{"compound": "thortveitite-type indium disilicate", "system": "temperature: 300, grain: 20, mass of: In, mass: 45.0", "method": "Boltzmann equation in the hybrid HSE06, with In's mass set to 45", "κl,avg (grain size 20 nm, T = 300 K, BTE/HSE06, mass of one species changed) [W m⁻¹ K⁻¹]": 4.44}